Calculated properties

According to mBEEF, FePtSi2 (iron platinum silicide) (P4/mmm, tetragonal) has a theoretical band gap of 0.0 eV.
At the r2SCAN level, Ca3B2S6 (C2/c) (remark: without LO-TO splitting) shows a top optical phonon of 893 cm⁻¹.
At the r2SCAN+rVV10 level, RbTl2TmCl6 (rubidium thallium thulium chloride) (R-3, rhombohedral) shows a hole mass (in the ab plane) of 2.4 m_e and a hole mass (along c) of 9.2 m_e.
At the AFQMC on the volume (against r2SCAN) level, tetragonal germania shows a correction by AFQMC to the volume of -0.1 %.
According to r2SCAN, ZrTaC2 (zirconium tantalum carbide) (R-3m, rhombohedral) has a states at Fermi level with spin-orbit coupling of 0.27 per eV per atom and a cohesive energy with spin-orbit coupling of 7.98 eV/atom.
At the r2SCAN level, lithium lanthanum tungstate (P-1, triclinic) shows a shear modulus of 36 GPa and a Young's modulus of 94 GPa.
According to HSE12s, wurtzite indium antimonide (uniaxially strained by +2.4% along [0001], zero transverse strain) has a theoretical smallest direct gap of 0.199 eV. When unstrained InSb (zincblende, F-43m) is measured, the band gap is 0.18 eV (298 K).
At the r2SCAN level, IrSnP (P21/c) shows a colour CIELAB (L*) of 66, a colour CIELAB (a*) of 3, a colour CIELAB (b*) of -5 and a colour CIELAB (C*) of 6.
According to r2SCAN with HSE06 band edges, the Al(Zn) defect in BaZnGaF7 (barium zinc gallium fluoride) (P2_1/c, monoclinic) has a zero phonon line (hole capture at charge 0) of 6.03 eV, a relaxation energy (hole capture at charge 0) of 2.73 eV, a mean phonon energy (hole capture at charge 0) of 45 meV, a lower bound on the Huang Rhys factor (hole capture at charge 0) of 60.9, a classical barrier to nonradiative capture (hole capture at charge 0) of 1.00 eV and an emission peak if radiative (hole capture at charge 0) of 3.30 eV.
At the r2SCAN level, MgAlB4 (P6/mmm) shows an energy of formation of -0.2 eV per atom.
According to r2SCAN + spin-orbit coupling, cinnabar-type HgSe (P3221) (remark: The undoped crystal's own electrons and holes change the coefficient by 10 μV/K or more up to 10¹⁸ per cm³ at 900 K, and the second set's often at heavier doping and lower temperature too. Those values hang on the gap, and on giving electrons and holes the same relaxation time. r2SCAN usually makes a gap too narrow. HSE06 gives these bands a gap of 1.40 eV) has a undoped carriers of each sign (600 K) of 4.9e+15 per cm³ and a undoped carriers of each sign (900 K) of 2.3e+17 per cm³.
At the HSE06 + spin-orbit coupling level, rhombohedral cesium germanium tribromide shows a undoped conductivity over relaxation time (a, 900 K) of 0.00029 ×10¹⁸ per Ω m s and a undoped conductivity over relaxation time (c, 900 K) of 0.00032 ×10¹⁸ per Ω m s.
At the r2SCAN level, LaTcNiSi2 (lanthanum technetium nickel silicide) (I-4m2, tetragonal) shows a field gradient Vzz (Si) of -3.61 ×10²¹ V/m² and a field gradient's asymmetry (Si) of 0.64.
At the r2SCAN level, La2Co2AlC (lanthanum cobalt aluminum carbide) (Immm, orthorhombic) shows a quadrupole coupling size (Co) of 41.4 MHz, a highest NQR line (Co) of 8.20 MHz, a field gradient Vzz (Al) of -4.05 ×10²¹ V/m², a field gradient's asymmetry (Al) of 0.48, a quadrupole coupling size (Al) of 14.3 MHz and a highest NQR line (Al) of 4.13 MHz.
At the r2SCAN+rVV10 level, a tetragonal Mo5Si3(110)/rhombohedral Sb(01-15) stack shows a work of separation of 2.12 J/m², a shortest distance across of 2.61 Å and a contact potential of 0.479 eV.
According to r2SCAN, the Y-Au-Ga compound Y4AuGa3 (Pmm2, orthorhombic) has a states at Fermi level with spin-orbit coupling of 0.59 per eV per atom.